Computed values

titanium tin telluride (TiSnTe4) [P3m1, #156], +1.5% biaxial strain parallel to (0001)
functional: rVV10
wavenumber of the lowest-lying optical phonon at the Brillouin zone centre (negative if imaginary): 15.29 cm-1

intermetallic Zr6PtPd [Pm-3, #200]
functional: DFT (r2SCAN)
V/N: 20.3 Å³/atom

cassiterite (SnO2), point defect Sb_Sn, Δμ at the growth limit of lowest defect ΔHf
functional: r2SCAN with HSE06 band edges
remark: further charges may be stable
ΔEf(q = +1) with the Fermi energy at the VBM: -2.91 eV

strontium indium phosphide (SrIn2P2) [P63/mmc, #194], point defect C_P
functional: r2SCAN+rVV10 with HSE06 band edges
acceptor ionization energy (0/−): 0.01 eV
acceptor level (0/−) below Ec: 1.01 eV